Calculated properties

According to r²SCAN+rVV10, rhombohedral Cs2 Hg1 Rb2 Sb2 (space group R-3m) has a Cs 5p electron count per atom (filled states) of 6.0, a DOS-weighted average of E − E_VBM over occupied Cs 5p states of -9.58 eV, a Rb 4p electron count per atom (filled states) of 6.0, a DOS-weighted average of E − E_VBM over occupied Rb 4p states of -11.90 eV, a Hg 5d electron count per atom (filled states) of 9.9 and a DOS-weighted average of E − E_VBM over occupied Hg 5d states of -7.08 eV.
According to r²SCAN and r²SCAN+rVV10, Mo2TeSe3 (space group P-6m2) has a largest ωLO among the polar modes of 349 cm⁻¹.
At the r²SCAN level, tetragonal Ge3 La2 Pt4 Sn1 (space group P-4m2) shows a real dielectric function ε1(633 nm) of -2.2 and an imaginary dielectric function ε2(633 nm) of 14.
According to r²SCAN with HSE06 band edges, N incorporated on the Se sublattice (N_Se) in orthorhombic Ca1 Ga2 Se4 (space group Fddd) (site 32h at 0.0 0.09 0.25) (remark: further charges may be stable) has a zero-phonon transition energy for electron capture by the q = 0 defect of 2.31 eV, a dFC (electron capture, initial charge state 0) of 0.70 eV, an average phonon energy for electron capture in charge state 0 of 24 meV, a Huang–Rhys factor (lower bound) for electron capture in the 0 charge state of 29.3, a classical energy barrier to non-radiative electron capture by the defect in charge state 0 of 0.92 eV and an Eem (radiative e⁻ capture, initial charge 0) of 1.61 eV.
According to optB86b-vdW, orthorhombic Co4 Nb3 Ru5 (space group Pmmm) has a volume of 13 Å3/atom.
At the r²SCAN+rVV10 level, monoclinic La6 S3 Sb1 Se2 (space group C2/m) shows an occupied Sb 5p band centre relative to EF of -2.37 eV, a Se 4p electron count per atom (filled states) of 4.5, an occupied Se 4p band centre relative to EF of -4.18 eV, a S 3p electron count per atom (filled states) of 4.5 and an occupied S 3p band centre relative to EF of -4.69 eV.
At the LDA level, orthorhombic ordered In0.25Al0.75P (space group Amm2) shows a calculated minimum direct band gap of 1.368 eV.
According to r²SCAN+rVV10 shifted to the HSE06 gap, AgMn(IO3)3 (space group P-1) has a photon energy hν at the 1 per micron onset of direct absorption of 3.41 eV, a calculated offset of the absorption onset above the band gap of 0.03 eV, a photon energy hν at the 10 per micron onset of direct absorption of 3.93 eV, an absorption coefficient at 589 nm from direct transitions of 0.00 per μm and a maximum theoretical PV efficiency for a 0.5-micrometer-thick absorber (direct absorption only) of 1.6 %.
At the r²SCAN+rVV10 level, monoclinic Br16 Ca3 Pb5 (space group Cm) shows a calculated smallest direct band-gap energy Eg,dir of 3.74 eV and a calculated E_gap with SO coupling of 2.94 eV.
At the GGA-PBEsol level, Na2GeBr2Cl2 (space group Cmmm) (+3% uniaxial strain along [010], other dimensions held) (remark: without LO-TO splitting) shows an ω_max(Γ) of 207 cm⁻¹.
At the r²SCAN level, La 3d in rhombohedral As1 La1 Se1 Sr1 (space group R3m) (reference: fcc lanthanum, in space group 225) shows an initial-state CLS of -1.03 eV.
According to r²SCAN+rVV10 shifted to the HSE06 gap, rhombohedral Al2 Cl8 Cu1 K1 (space group R-3) has an ordinary index no at 589 nm (E ⊥ c) of 1.73 and a RI at 589 nm (along c) of 1.72.
According to HSE, monoclinic Ag1 Cl4 Mn1 Tl1 (space group P21/m) has a calculated electronic band gap of 4.3 eV.
At the r²SCAN level, trigonal Au4 N1 Ti2(0001) surface (space group P-3m1) shows a specific surface energy of 0.8 J/m².
At the HSE level, Sr6S5Se (space group C2/m) (+2.25% biaxial strain in the (001) plane, other dimensions held) shows a lowest ω_opt(Γ) (< 0 if imaginary) of 88.25 cm⁻¹.
At the r²SCAN level, orthorhombic B1 Ni1 Ta1 (space group Cmcm) shows a bulk modulus of 273 GPa.
At the r²SCAN+rVV10 with HSE06 band edges level, H in an interstitial position (H_i) in cubic Ca1 Te2 (space group Pa-3) (in the growth that favours it most) (remark: further charges may be stable) shows an E_f(q = +1, EF = E_VBM) of 0.70 eV, an E_f(q = 0, EF = E_VBM) of 1.87 eV and an E_f(q = -1, EF = E_VBM) of 3.01 eV.
According to r²SCAN, tetragonal Al2 Pd7 Zr1 (space group I4/mmm) has a Zr 4d electron count per atom (filled states) of 2.7, an occupied Zr 4d band centre relative to EF of -3.26 eV, a Pd 4d electron count per atom (filled states) of 9.3, an occupied Pd 4d band centre relative to EF of -3.40 eV, an Al 3p electron count per atom (filled states) of 2.0 and an occupied Al 3p band centre relative to EF of -3.59 eV.
At the r²SCAN+U+rVV10 level, C14H18N2Ni2O14 (space group P-1) shows a volume of 9 Å3/atom.
At the r²SCAN level, monoclinic Ca1 Cu1 Sr1 (space group C2/m) shows an elastic stiffness constant C46 of -0.4 GPa.
At the r²SCAN level, orthorhombic Cr1 Mg1 S4 Y1 (space group Imma) shows a mean phonon frequency ⟨ω⟩ for Y atoms of 151 cm⁻¹, a mean phonon frequency ⟨ω⟩ for Mg atoms of 242 cm⁻¹, a mean phonon frequency ⟨ω⟩ for Cr atoms of 208 cm⁻¹ and a mean phonon frequency ⟨ω⟩ for S atoms of 245 cm⁻¹.
According to r²SCAN, Pt3Cu3Ga2 (space group Pmmm) has a Pt 5d electron count per atom (filled states) of 9.1, an occupied Pt 5d band centre relative to EF of -3.87 eV, a Cu 3d electron count per atom (filled states) of 9.7, an occupied Cu 3d band centre relative to EF of -3.13 eV, a Ga 4s electron count per atom (filled states) of 1.3 and an occupied Ga 4s band centre relative to EF of -7.46 eV.
According to r²SCAN, tetragonal Ir3 Mg1 Zr2 (space group P4/mmm) has a bulk modulus of 168 GPa.
At the GGA-PBEsol level, orthorhombic Cu1 P3 Si2 (space group Imm2) shows a bulk modulus of 105 GPa.
At the r²SCAN+rVV10 level, a configurationally random alloy of V0.375Cd0.625S (space group P63mc) shows a formation enthalpy of -0.8 eV atom⁻¹.
According to r²SCAN+rVV10, Sm2SnI2 (space group R-3m) has a volume of 36 Å3/atom.
At the r²SCAN level, Y3ScRh (space group C2/m) shows a shortest Sc–Rh distance of 2.48 Å and a shortest Y–Rh distance of 2.66 Å.
According to r²SCAN, AgCu2I4 (space group I-4) (remark: without LO-TO splitting) has an ω_max(Γ) of 162 cm⁻¹.
According to r²SCAN, rhombohedral Al2 Au4 Cu1 Sc1 (space group R-3m) has a shortest Cu–Au distance of 2.64 Å, a shortest Au–Al distance of 2.66 Å and a shortest Sc–Au distance of 2.87 Å.
At the r²SCAN level, orthorhombic As3 Y1 Zn3 (space group Pnma) shows an E_hull of 56 meV/atom, a cohesive energy Ec of 3.07 eV atom⁻¹ and a crystallographic density Dx of 5.97 g/cm3.
At the r²SCAN level, tetragonal Cu1 P1 S4 Zn1 (space group I-4) shows a crystallographic density Dx of 3.43 g/cm3, an E_compound − E_competing phases of -18 meV/atom and a cohesive energy Ec of 3.46 eV atom⁻¹.
At the r²SCAN level, Y3Ru2Sn7 (space group Cmmm) shows an electronic DOS at the Fermi energy of 0.56 per eV per atom.